Calculated properties

crystal & space group & case & functional & result \\
\hline
B1 Be1 P1 S1 & R3m & temperature: 300 & HSE & lattice thermal conductivity along the c axis at room temperature (BTE, HSE06) 195.33 W m-1 K-1 \\
CdBeTe2 & I-42d & temperature: 300 & HSE & lattice thermal conductivity along the c axis at room temperature (BTE, HSE06) 6.47 W m-1 K-1; κ$_{L}$ enhancement of the isotopically pure crystal over natural abundance at room temperature in HSE06 2.66 % \\